| formula | space group | system | method | remark | result |
|---|---|---|---|---|---|
| tetragonal HfBa2Se2S2 | I4/mmm | point defect v_S | DFT-HSE06 | further charges may be stable | charge-state transition level (2+/+) referenced to the VBM 1.38 eV; charge-state transition level (2+/+) under the CBM 0.03 eV; charge-state transition level (+/0) referenced to the VBM 1.41 eV; donor ionization energy (+/0) 0.00 eV |
| orthorhombic Ca2SiS4 | Pnma | point defect S_Si | DD-RSH-CAM | - | charge-state transition level (2+/+) referenced to the VBM 1.63 eV; charge-state transition level (2+/+) under the CBM 3.65 eV; charge-state transition level (+/0) referenced to the VBM 1.98 eV; donor ionization energy (+/0) 3.30 eV; acceptor ionization energy (0/-) 2.87 eV; charge-state transition level (0/-) under the CBM 2.42 eV |
| monoclinic ZrO2 | P2_1/c | (Ta_Zr–Hf_Zr) defect complex | DFT-r2SCAN | - | charge-state transition level (+/0) referenced to the VBM 3.88 eV |
| monoclinic BaZn2P2O8 | P2_1/c | point defect Al_Zn, site 4e at 0.09 0.68 0.06 | DD-RSH-CAM | - | charge-state transition level (+/-) referenced to the VBM 7.81 eV; charge-state transition level (+/-) under the CBM 1.08 eV |
| polar orthorhombic HfO2 | Pca2_1 | point defect v_O, site 4a at 0.13 0.43 0.36 | DFT-HSE06 | - | charge-state transition level (2+/+) referenced to the VBM 3.72 eV; charge-state transition level (2+/+) under the CBM 2.37 eV; charge-state transition level (+/0) referenced to the VBM 4.15 eV; donor ionization energy (+/0) 1.93 eV |
| orthorhombic PtPd2MgO6 | Cmmm | point defect H_i | DFT-HSE06 | - | charge-state transition level (+/0) referenced to the VBM 0.47 eV; donor ionization energy (+/0) 0.02 eV |
| rhombohedral TbLiSe2 | R-3m | point defect H_i | r2SCAN with HSE06 band edges | 4f levels left out | charge-state transition level (+/-) referenced to the VBM 1.38 eV; charge-state transition level (+/-) under the CBM 0.92 eV |
| hexagonal AgLa3SiSe7 | P6_3 | point defect Sr_Ag | r2SCAN with HSE06 band edges | - | charge-state transition level (+/0) referenced to the VBM 2.31 eV; donor ionization energy (+/0) 0.05 eV |
| monoclinic ordered ZrSe0.5S1.5 | C2/m | point defect F_S, site 4i at 0.37 0 0.05 | DFT-HSE06 | - | charge-state transition level (+/0) referenced to the VBM 1.33 eV; donor ionization energy (+/0) 0.01 eV |
| monoclinic Bi3LaTe6 | P2_1/m | point defect v_Te, site 2e at 0.12 0.25 0.48 | r2SCAN+rVV10 with HSE06 band edges | further charges may be stable | charge-state transition level (2+/0) referenced to the VBM 0.41 eV; charge-state transition level (2+/0) under the CBM 0.71 eV |
| A-La2O3 | - | point defect N_O | DFT-r2SCAN | N_O(+4) may not be converged; the host may rearrange around N_O(+2) | charge-state transition level (4+/2+) referenced to the VBM 0.88 eV |
| orthorhombic SmSeO3Cl | Pnma | point defect S_Cl | DD-RSH-CAM | further charges may be stable; 4f levels left out | charge-state transition level (3+/2+) referenced to the VBM 1.89 eV; charge-state transition level (3+/2+) under the CBM 6.04 eV; charge-state transition level (2+/+) referenced to the VBM 2.73 eV; charge-state transition level (2+/+) under the CBM 5.21 eV; charge-state transition level (+/0) referenced to the VBM 3.13 eV; donor ionization energy (+/0) 4.80 eV |
| cubic C | Fd-3m | (Sn_C–As_C) defect complex | DFT-HSE06 | As_C–Sn_C(+1) may not be converged; As_C–Sn_C(0) may not be converged | charge-state transition level (+/0) referenced to the VBM 4.53 eV; donor ionization energy (+/0) 0.77 eV |
| Ca5(BO3)3F | Cm | Be on B's site, site 4b at 0.42 0.3 0.05 | DD-RSH-CAM | - | acceptor ionization energy (0/-) 2.93 eV; charge-state transition level (0/-) under the CBM 5.42 eV |
| tetragonal Zr3GeO8 | I-42m | point defect Ge_i | r2SCAN with HSE06 band edges | further charges may be stable | charge-state transition level (4+/2+) referenced to the VBM 3.23 eV; charge-state transition level (4+/2+) under the CBM 2.49 eV; charge-state transition level (2+/0) referenced to the VBM 3.44 eV; charge-state transition level (2+/0) under the CBM 2.29 eV; charge-state transition level (0/2-) referenced to the VBM 4.44 eV; charge-state transition level (0/2-) under the CBM 1.28 eV |
| cubic In2CaO4 | Fd-3m | point defect v_O | DD-RSH-CAM | further charges may be stable | charge-state transition level (2+/+) referenced to the VBM 3.20 eV; charge-state transition level (2+/+) under the CBM 1.74 eV; charge-state transition level (+/0) referenced to the VBM 3.76 eV; donor ionization energy (+/0) 1.19 eV |
| hexagonal Zn2CuCa2P3 | P6_3/mmc | point defect La_Ca | r2SCAN with HSE06 band edges | - | charge-state transition level (+/0) referenced to the VBM 0.77 eV; donor ionization energy (+/0) 0.12 eV |
| Zn2SiO4 | I-42d | P on Si's site | DFT-HSE06 | - | charge-state transition level (+/0) referenced to the VBM 4.67 eV; donor ionization energy (+/0) 0.06 eV |
| Cd2Si2AsP3 | C2 | P vacancy, site 4c at 0.25 0.24 0.3 | r2SCAN with HSE06 band edges | further charges may be stable | charge-state transition level (3+/+) referenced to the VBM 0.10 eV; charge-state transition level (3+/+) under the CBM 1.81 eV; charge-state transition level (+/0) referenced to the VBM 0.80 eV; donor ionization energy (+/0) 1.11 eV; acceptor ionization energy (0/-) 0.98 eV; charge-state transition level (0/-) under the CBM 0.93 eV |
| monoclinic Bi14O36Se5 | C2 | point defect v_Bi, site 4c at 0.24 0 0.82 | DFT-HSE06 | - | charge-state transition level (+/3-) referenced to the VBM 1.69 eV; charge-state transition level (+/3-) under the CBM 2.17 eV |
| orthorhombic SnZrS3 | Pnma | point defect Al_Zr | DFT-HSE06 | further charges may be stable | charge-state transition level (+/-) referenced to the VBM 0.08 eV; charge-state transition level (+/-) under the CBM 1.45 eV |
| BaTi2F10 | C2/c | interstitial H | r2SCAN with HSE06 band edges | - | charge-state transition level (+/0) referenced to the VBM 5.17 eV |
| tetragonal GaZn2AgO4 | I-42m | point defect N_O | DFT-HSE06 | - | acceptor ionization energy (0/-) 1.61 eV; charge-state transition level (0/-) under the CBM 0.04 eV |
| tetragonal BeCdS2 | I-42d | point defect S_i | DFT-HSE06 | - | charge-state transition level (2+/+) referenced to the VBM 0.37 eV; charge-state transition level (2+/+) under the CBM 3.16 eV; charge-state transition level (+/0) referenced to the VBM 0.61 eV; donor ionization energy (+/0) 2.91 eV; charge-state transition level (0/2-) referenced to the VBM 3.20 eV; charge-state transition level (0/2-) under the CBM 0.32 eV |
| orthorhombic GaMg2PN4 | Pmn2_1 | point defect Ga_i | r2SCAN with HSE06 band edges | further charges may be stable | charge-state transition level (+/0) referenced to the VBM 3.99 eV; donor ionization energy (+/0) 0.06 eV |
| ordered Hf0.5Zr0.5O2 | Pc | (Ti_Hf–Ga_Hf) defect complex, an ordered alloy | PBE0 | - | acceptor ionization energy (0/-) 1.34 eV; charge-state transition level (-/2-) referenced to the VBM 4.34 eV; charge-state transition level (2-/3-) referenced to the VBM 5.58 eV |
| wurtzite AlN | P63mc | Be on Al's site next to Zr on Al's site | DFT-HSE06 | - | charge-state transition level (+/0) referenced to the VBM 0.45 eV; donor ionization energy (+/0) 5.15 eV; acceptor ionization energy (0/-) 5.02 eV; charge-state transition level (0/-) under the CBM 0.58 eV |
| glassy Zr0.1667Si0.1667O0.6667 | - | point defect Ti_Zr, mean over sites | DFT-HSE06 | this method failed its lab check; a learned potential made the glass; the carrier often lies away from the defect | charge-state transition level (-/2-) referenced to the VBM 5.31 eV; charge-state transition level (-/2-) under the CBM 0.26 eV |
| hexagonal Ta7BiO19 | P-6c2 | point defect Ta_i | DFT-HSE06 | - | charge-state transition level (5+/3+) referenced to the VBM 3.64 eV; charge-state transition level (5+/3+) under the CBM 0.77 eV; charge-state transition level (3+/+) referenced to the VBM 3.90 eV; charge-state transition level (3+/+) under the CBM 0.51 eV |
| CuAlBr4 | P-42c | Tm on Cu's site | DD-RSH-CAM | 4f levels left out | charge-state transition level (2+/+) referenced to the VBM 3.19 eV; charge-state transition level (2+/+) under the CBM 2.92 eV; charge-state transition level (+/0) referenced to the VBM 3.44 eV; donor ionization energy (+/0) 2.67 eV; charge-state transition level (0/2-) referenced to the VBM 5.10 eV; charge-state transition level (0/2-) under the CBM 1.02 eV |
| monoclinic ordered Ga0.75Al0.25N | Pm | point defect Mg_Al | r2SCAN with HSE06 band edges | further charges may be stable | acceptor ionization energy (0/-) 0.49 eV; charge-state transition level (0/-) under the CBM 3.23 eV |
| orthorhombic SbAsSe3 | Pnma | point defect v_As | DFT-HSE06 | - | charge-state transition level (+/3-) referenced to the VBM 0.53 eV; charge-state transition level (+/3-) under the CBM 0.41 eV |